Au4Sn3GeAs4 in P1 was studied in DFT (PBEsol), where its unit cell volume equals 281.4 Å³ and its number of formula units Z equals 1.
Within DFT (PBEsol), Cd3Mg3S5Se in P3m1 is found to have a volume of the conventional unit cell (12 atoms) of 290.9 Å³.
Pt4SnGe3Se4 in P1 was studied in PET-OMat-S (machine-learned potential), where its volume of the unit cell equals 235.6 Å³ and its number of formula units Z equals 1.
HfTaSi2C4 in P3m1 was studied in PET-OMat-S (machine-learned potential), where its cell volume V equals 102.5 Å³ and its number of formula units Z equals 1.
Within HISS, rutile NbO2 in P42/mnm is found to have a cell volume V (Z = 2) of 69.23 Å³.
Ni6BSn2 in Fm-3m was studied in HSE12, where its unit cell volume equals 425.4 Å³ and its number of atoms in the cell equals 36.
Pb2Ge3C5 in C2 was studied in MACE-MPA-0 (machine-learned potential), where its cell volume V (20 atoms) equals 285.6 Å³ and its volume per atom equals 14.28 Å³.
Within r2SCAN+rVV10, Y6Ge2PTe3 in C2/m is found to have a unit cell volume of 643.7 Å³ and a number of formula units Z of 2.
BaNiS2 in Cmcm was studied in r2SCAN+rVV10, where its volume of the unit cell equals 376.3 Å³ and its number of formula units Z equals 4.
fluorite-type LaH2 in Fm-3m was studied in DFT (r2SCAN), where its unit cell volume (Z = 4) equals 181.2 Å³ and its volume per atom equals 15.10 Å³.
Within DFT (PBE), γ-CuI in F-43m is found to have a volume of the unit cell of 225.1 Å³, a number of atoms in the cell of 8 and a volume per atom of 28.14 Å³.
Within r2SCAN+SOC, CaTi2In2Ga2 in Imm2 is found to have a volume of the conventional unit cell (Z = 2) of 279.4 Å³.
LaYTi2O6 in P4/mmm was studied in MACE-MPA-0 (machine-learned potential), where its cell volume (Z = 1) equals 121.1 Å³ and its volume per atom equals 12.11 Å³.
Within DFT (PBEsol), GaSc2InN4 in I4/mmm is found to have a cell volume of 179.0 Å³ and a number of formula units Z of 2.
Ni2CdZnSe4 in I-42m was studied in PET-OMat-S (machine-learned potential), where its unit-cell volume equals 360.0 Å³ and its number of formula units Z equals 2.
FeMgSe in P-3m1 was studied in r2SCAN+D3(BJ), where its unit cell volume equals 124.2 Å³ and its number of formula units Z equals 2.
BiRuO3 in R3c was studied in DFT (r2SCAN), where its volume of the conventional unit cell (hexagonal axes, Z = 6) equals 364.2 Å³.
Zr2AgH2 in I4/mmm was studied in DFT (r2SCAN), where its unit-cell volume (Z = 2) equals 135.9 Å³.
Within DFT (r2SCAN), Ba2LuSbO6 in Fm-3m is found to have a unit cell volume of 587.1 Å³ and a number of formula units Z of 4.
Within DFT (r2SCAN), Sr3Zn2Sn4 in C2/m is found to have a unit cell volume (18 atoms) of 511.1 Å³.
Within DFT (PBEsol), Cu4Al in C2/m is found to have a conventional cell volume of 121.1 Å³ and a number of atoms in the cell of 10.
BeTe in Pnnm was studied in r2SCAN+rVV10, where its unit cell volume (Z = 4) equals 187.9 Å³.
Sc7GaN8 in I4/mmm was studied in DFT (r2SCAN), where its cell volume V equals 357.7 Å³ and its number of formula units Z equals 2.
Ga4SbAs2P in P-42m was studied in PBE+D3, where its conventional cell volume equals 193.5 Å³ and its number of formula units Z equals 1.
Within MACE-MPA-0 (machine-learned potential), BaSnHf2O6 in P4/mmm is found to have a cell volume V of 145.7 Å³ and a number of formula units Z of 1.
zinc-blende GaSb in F-43m was studied in DFT (PBEsol), where its cell volume (Z = 4) equals 228.6 Å³.
Within DFT (r2SCAN), LiLa2VO6 in P-1 is found to have a cell volume V (20 atoms) of 279.4 Å³.
Within DFT (PBE), Ca2RhVO6 in P4/mmm is found to have a unit cell volume (10 atoms) of 115.4 Å³.
Sc3B2N5 in C2/m was studied in DFT (PBE), where its cell volume V equals 207.0 Å³ and its number of atoms in the cell equals 20.
Within PET-OMat-S+D3(BJ) (machine-learned potential), InNbO4 in Cmcm is found to have a unit cell volume of 361.5 Å³ and a number of formula units Z of 4.
LaSi2TaO8 in I-4m2 was studied in DFT (PBEsol), where its cell volume V equals 281.8 Å³ and its number of atoms in the cell equals 24.
Hf2Te in Pnma was studied in DFT (r2SCAN), where its unit-cell volume equals 797.0 Å³ and its number of formula units Z equals 12.